DFT results

Task: estimate the r2SCAN meta-GGA result for YNi<sub>4</sub>Zn<sub>8</sub> (space group I4/mmm).
Answer: volume of the unit cell 357.0 Å³ and number of atoms in the cell 26

Q: What does DFT (PBEsol) give for tetragonal zirconium oxysulfide (space group P4/nmm)?
A: The volume of the unit cell (Z = 2) is 80.63 Å³.

Task: estimate the r2SCAN meta-GGA result for Li<sub>2</sub>LaCu<sub>9</sub> (space group P4/mbm).
Answer: unit-cell volume 338.4 Å³, number of formula units Z 2 and volume per atom 14.10 Å³

Q: What does HSE06 hybrid DFT give for MgAg<sub>4</sub>P<sub>2</sub> (space group P4<sub>2</sub>/mnm)?
A: The unit cell volume is 262.8 Å³ and the number of formula units Z is 2.

Q: What does r2SCAN+D3(BJ)-ATM give for HfSnS4 (space group P2/m)?
A: The unit cell volume is 138.6 Å³ and the number of atoms in the cell is 6.

Task: estimate the PET-OMat-S (machine-learned potential) result for manganese (space group P6/mmm).
Answer: volume of the unit cell 32.32 Å³ and number of atoms in the cell 3

Q: What does r2SCAN+rVV10 give for LaMnInSe<sub>3</sub> (space group Pnma)?
A: The unit cell volume (24 atoms) is 644.2 Å³.

Task: estimate the r2SCAN meta-GGA result for TiPtNi<sub>2</sub>Si<sub>4</sub> (space group Pm).
Answer: conventional cell volume (8 atoms) 112.4 Å³

Q: What does PET-OMat-S (machine-learned potential) give for Al<sub>8</sub>SiCN<sub>4</sub>S<sub>2</sub> (space group Amm2)?
A: The unit cell volume (32 atoms) is 449.9 Å³.

Task: estimate the r2SCAN+SOC result for Mg<sub>4</sub>Pt<sub>3</sub>AuGa<sub>2</sub> (space group C2).
Answer: cell volume V (20 atoms) 353.4 Å³

Q: What does BEEF-vdW give for Co<sub>2</sub>InGe (space group Fm-3m)?
A: The cell volume V (Z = 4) is 225.9 Å³.

Task: estimate the HSE06 hybrid DFT result for orthorhombic lithium thioindate.
Answer: unit-cell volume (16 atoms) 366.1 Å³

Q: What does optB88-vdW give for CaHfN<sub>2</sub> (space group P4/nmm)?
A: The unit cell volume (8 atoms) is 125.9 Å³.

Q: What does MACE-MPA-0 (machine-learned potential) give for NiAgPb₄ (space group P4/mmm, no. 123)?
A: The unit cell volume is 160.5 Å³, the number of atoms in the cell is 6 and the volume per atom is 26.75 Å³.

Task: estimate the r2SCAN+rVV10 result for YPS (space group P2<sub>1</sub>/m).
Answer: unit cell volume 116.9 Å³, number of formula units Z 2 and volume per atom 19.49 Å³

Task: estimate the r2SCAN+rVV10 result for AgTeSe<sub>3</sub> (space group C2/m).
Answer: cell volume V (Z = 4) 568.2 Å³ and volume per atom 28.41 Å³

Q: What does PET-OMat-S (machine-learned potential) give for YZr<sub>2</sub>Rh<sub>3</sub> (space group P4/mmm)?
A: The unit cell volume (Z = 1) is 112.8 Å³.

Q: What does DFT (PBEsol) give for Sn<sub>2</sub>Si<sub>4</sub>C<sub>3</sub>Ge<sub>3</sub> (space group P3m1)?
A: The unit-cell volume is 209.3 Å³, the number of formula units Z is 1 and the volume per atom is 17.45 Å³.

Task: estimate the PET-OMat-S (machine-learned potential) result for Mg<sub>2</sub>Hg<sub>2</sub>RhNi (space group C2).
Answer: cell volume (12 atoms) 240.2 Å³

Task: estimate the r2SCAN meta-GGA result for CsCl-type TlI (space group Pm-3m).
Answer: volume of the unit cell 76.48 Å³, number of atoms in the cell 2 and volume per atom 38.24 Å³

Q: What does DFT (PBEsol) give for BaPb<sub>2</sub>N<sub>2</sub> (space group P-3m1)?
A: The volume of the unit cell is 107.5 Å³ and the number of atoms in the cell is 5.

Q: What does DFT-LDA give for thallium hexafluorosilicate (space group Fm-3m)?
A: The cell volume V (Z = 4) is 535.7 Å³ and the volume per atom is 14.88 Å³.

Q: What does PET-OMAD-S (machine-learned potential) give for BaPb<sub>2</sub>Zr<sub>3</sub>O<sub>9</sub> (space group Amm2)?
A: The unit-cell volume (30 atoms) is 435.4 Å³ and the volume per atom is 14.51 Å³.

Task: estimate the PET-OMat-S (machine-learned potential) result for cobalt disilicide (space group I4/mmm).
Answer: conventional cell volume 72.47 Å³ and number of atoms in the cell 6